{"formula": "Ag2TiSeTe2", "sg": "Cmc21", "xc": "BEEF-vdW", "cell volume (Z = 4) [Å³]": 744.1}
{"formula": "Ba2SeH2", "sg": "Fmmm", "xc": "r2SCAN", "cell volume [Å³]": 486.8, "number of formula units Z": 4}
{"formula": "orthorhombic NiSi", "sg": "Pnma", "xc": "LDA", "cell volume [Å³]": 92.67, "number of atoms in the cell": 8, "volume per atom [Å³]": 11.58}
{"formula": "NaCl-type LaAs", "xc": "PBEsol", "cell volume [Å³]": 228.1, "number of formula units Z": 4}